monoclinic Rb3NaU3Se8 (C2/m, monoclinic); r2SCAN+rVV10 shifted to the HSE06 gap; refractive index n (λ → ∞) 2.29; optical permittivity ε_opt 5.25; index of refraction n for 589 nm light 2.67; static electronic birefringence 0.399; birefringence at 589 nm 0.840; direct absorption onset at α = 1 μm⁻¹ 2.39 eV
Li8HgAl2 (R-3m); r2SCAN; ratio of absorption cross-section to particle volume for a small sphere suspended in water at wavelengths of 400 to 700 nm 36 μm²/μm³; ratio of absorption cross-section to particle volume for a small sphere suspended in water at wavelengths of 700 to 1350 nm 2.7 μm²/μm³
ilmenite-type ZnSiO3, (0001) slab, top layer Zn, then 3 O, from the bulk band edges; r2SCAN; surface electron affinity (EA) 1.44 eV
orthorhombic Mo3RhB3 (Cmcm, orthorhombic); r2SCAN; zz component of the Rh electric-field-gradient tensor in its principal axis system 0.67 ×10²¹ V/m²; electric field gradient asymmetry η at the rhodium nucleus 0.41
tetragonal CaPt4Sb2 (P42/mnm, tetragonal); r2SCAN; interband imaginary permittivity ε″ at 0.5 eV 60; interband imaginary permittivity ε″ at 0.75 eV 72; interband imaginary permittivity ε″ at 1 eV 35; interband imaginary permittivity ε″ at 1.25 eV 32; interband imaginary permittivity ε″ at 1.5 eV 23; interband imaginary permittivity ε″ at 2 eV 15
Zr6RuTe2 (P-62m), (11-20) surface, ending in Zr over 2 Zr; r2SCAN; work function Φ 3.72 eV
Hf3TiO8 (C2/m), -0.8% biaxial strain in the (001) plane; PBEsol; elastic strain energy 1.465 meV per atom; mean in-plane stress σ∥ (positive = tensile) -2.459 GPa
hexagonal V2GeN (P63/mmc, hexagonal); r2SCAN; interband imaginary permittivity ε″ at 3 eV 12; interband imaginary permittivity ε″ at 5 eV 11
NiInHfSe3 (Cmcm); HSE06; calculated Eg^dir 0.89 eV
hexagonal Hf2Fe3Ir (P63/mmc, hexagonal); r2SCAN; Hf 5d partial density of states at the Fermi level per eV per Hf atom 0.38; Fe 3d partial density of states at the Fermi level per eV per Fe atom 0.50; Ir 5d partial density of states at the Fermi level per eV per Ir atom 0.43
monoclinic CdPoI (C2/m, monoclinic); r2SCAN+rVV10; exfoliation energy 19.8 meV/Å^2; exfoliation energy 119 meV per atom; depth of the monolayer valence band maximum below the vacuum level 5.10 eV
cubic Pr6Mg23C (Fm-3m, cubic); r2SCAN; interband imaginary permittivity ε″ at 3 eV 9.2; interband imaginary permittivity ε″ at 5 eV 2.7
single-layer ZrSe2 contacted by Mg(0001); r2SCAN+rVV10; unrelaxed work of adhesion 0.733 J m⁻²; interfacial spacing 2.484 Å; contact work function 3.874 eV; vacuum-level shift ΔE_vac upon sheet adsorption 1.165 eV
β-Sn3N4 (P63/m, hexagonal); MVS (remark: doubtful); harmonic mean of the directional hole effective masses 2.543 m₀
hexagonal WSi2 (P6222, hexagonal), Sr-on-W substitution, 1/9 substitution; PET-MAD-S 1.6 (machine-learned potential); substitution energy 4.63 eV
rhombohedral CsZn2CrI8 (R-3, rhombohedral); r2SCAN+U+rVV10; magnitude of ms(Cr) with SOC 3.24 μB; net spin moment with SOC 3.04 μB per formula unit
trigonal BeHfTe (P-3m1, trigonal); r2SCAN; modulus of rigidity (G) 29 GPa; Young's modulus 72 GPa
fluorite-type AuAl2, spin-orbit: if heavy; the bands' velocities (r2SCAN, with PBEsol's spin-orbit correction); r²SCAN intraband plasma frequency with spin-orbit coupling correction, if any 7.04 eV
hexagonal La2Si3O9 (P63/m, hexagonal), p-type transport; HSE06 + spin-orbit coupling; maximum power factor divided by relaxation time at 300 K 11 ×10¹⁰ W/(m K² s); maximum power factor divided by relaxation time at 600 K 17 ×10¹⁰ W/(m K² s); maximum power factor divided by relaxation time at 900 K 18 ×10¹⁰ W/(m K² s)
monoclinic Hf4PdCuP2 (Pm, monoclinic); r2SCAN; Hf 5d partial density of states at the Fermi level per eV per Hf atom 0.77; Pd 4d partial density of states at the Fermi level per eV per Pd atom 0.23; Cu 3d partial density of states at the Fermi level per eV per Cu atom 0.15; P 3p partial density of states at the Fermi level per eV per P atom 0.077
Hf5MnRh4 (P4/mmm); r2SCAN; calculated energy band gap 0.00 eV
tetragonal Pt2AuIn (P4/mmm, tetragonal); HISS; elastic-constant Debye temperature TD 265.9 K
Bi2Sb2S3 (R-3m), at 300 K; r2SCAN+rVV10; phonon frequency below which 50% of the heat is carried for a grain size of 100 nm 46 cm⁻¹; phonon frequency below which 90% of the heat is carried for a grain size of 100 nm 153 cm⁻¹
orthorhombic YIr2AlB (Cmcm, orthorhombic); r2SCAN; density of states at the Fermi energy including spin-orbit interaction 0.38 per eV per atom; cohesive energy including spin-orbit coupling 6.20 eV per atom
tetragonal La3AuGa2 (P4/mmm, tetragonal); LDA (remark: doubtful); average DOS within approximately ±0.2 eV of the Fermi level 1.031 states/eV per atom
monoclinic Ni2IrTe4 (C2/m, monoclinic); r2SCAN; L* value 78; CIE a* 1; CIELAB yellow-blue coordinate b* 5; colour coordinate C* (CIELAB) 5
tetragonal ZrPt5Ga (P4/mmm, tetragonal); r2SCAN; resistivity × MFP, worst axis 36.4 ×10⁻¹⁶ Ω m²
tetragonal ordered CaPt2Ge1.5Si0.5 (P-4m2, tetragonal); r2SCAN; L* value 82; CIE a* 0.00; CIELAB yellow-blue coordinate b* 14; colour coordinate C* (CIELAB) 14
tetragonal SrCa8 (I4/mmm, tetragonal); r2SCAN; mean Bader effective charge QB of Sr 0.86 e
selenium replacing silicon at the interface between TiN(001) and Si(001), 1.35×10¹⁴ cm⁻²; HSE06 (remark: a coarse k-mesh; a lone dopant may differ; an idealized interface; the same calculation in r2SCAN failed its lab check); n-type SBH modulation by the interfacial dopant, relative to the undoped contact 0.03 eV
hexagonal TiTaAl (P63/mmc, hexagonal); r2SCAN; modulus of rigidity (G) 94.3 GPa; Young's modulus 236 GPa; Poisson ratio 0.25; crystallographic density Dx 8.56 g/cm^3; B 156 GPa; AU 0.18
tetragonal Y2ZrIr3 (P4/mmm, tetragonal); PBEsol; bulk elastic modulus 154 GPa